PET-OMat-S (machine-learned potential) gives intermetallic K3AuSn4 (Pmmn) a conventional cell volume (16 atoms) of 601.7 Å³.
DFT-r2SCAN gives intermetallic Ca2Ag6Al11 (R-3m) a conventional cell volume (hexagonal axes, 57 atoms) of 1029 Å³.
DFT-r2SCAN gives rubidium gold oxide (Rb8Au2O) (Cmmm) a conventional cell volume of 1140 Å³ and a number of atoms in the cell of 22.
Stillinger-Weber (force field) gives Cd3ZnS2Te2 (Cmm2) a conventional cell volume of 443.9 Å³ and a number of formula units Z of 2.
HISS gives tantalum vanadium nitride (TaVN2) (P31m) a conventional cell volume (12 atoms) of 121.1 Å³.
r2SCAN+D4 predicts that zinc-blende InAs (F-43m) has a conventional cell volume (Z = 4) of 225.5 Å³ and a volume per atom of 28.19 Å³.
r2SCAN+rVV10 gives silver scandium gallium fluoride (Ag2ScGaF12) (P-1) a conventional cell volume of 205.4 Å³ and a number of formula units Z of 1.
SevenNet-l3i5+D3(BJ) (machine-learned potential) predicts that Ag2TeF6 (P-31m) has a conventional cell volume (Z = 1) of 148.9 Å³.
DFT-r2SCAN predicts that V5Mn4Ga (P4/mmm) has a conventional cell volume of 136.4 Å³ and a number of atoms in the cell of 10.
PET-OMat-S (machine-learned potential) gives intermetallic TiCuAl (I4mm) a conventional cell volume (6 atoms) of 87.31 Å³.
DFT-r2SCAN gives Sr4Ti3TaO12 (Im-3m) a conventional cell volume (Z = 2) of 490.4 Å³.
PBE+U predicts that Gd3ZnGe2 (Pnma) has a conventional cell volume of 580.6 Å³ and a number of formula units Z of 4.